Cs2SnGe3O9 (space group P63/m, no. 176) by r²SCAN shifted to the HSE06 gap -> lowest photon energy with direct absorption coefficient α_dir ≥ 1 μm⁻¹ 5.33 eV, calculated onset energy in excess of the band gap E_g 0.63 eV, lowest photon energy with direct absorption coefficient α_dir ≥ 10 μm⁻¹ 5.92 eV, direct contribution to the absorption coefficient at 589 nm 0.00 per μm, theoretical maximum power conversion efficiency of a 0.5 μm thick solar cell from direct absorption 0.0 %